HSE06 run on Ag2InGaS4 (I-42m) finished: unit cell volume = 370.9 Å³, number of atoms in the cell = 16
HSE06 run on As3 Cu2 Ga6 P1 Te4 (Fmm2) finished: unit cell volume = 1583 Å³, number of formula units Z = 4, volume per atom = 24.74 Å³
HSE12s run on Na3 S1 Se3 V1 (R3m) finished: unit cell volume (hexagonal axes, Z = 3) = 1036 Å³
r2SCAN run on Ge1 O4 V2 (Fd-3m) finished: unit cell volume = 592.5 Å³, number of atoms in the cell = 56
r2SCAN run on OsTe2 (Pnnm) finished: unit cell volume = 139.4 Å³, number of atoms in the cell = 6
LDA run on As3 In1 S3 Se3 (R3m) finished: unit cell volume (hexagonal axes) = 627.8 Å³, number of atoms in the cell = 30
optB86b-vdW run on tellurobismuthite (Bi2Te3) finished: unit cell volume (hexagonal axes, Z = 3) = 525.5 Å³
PBEsol run on body-centered cubic Mo finished: unit cell volume = 30.71 Å³, number of atoms in the cell = 2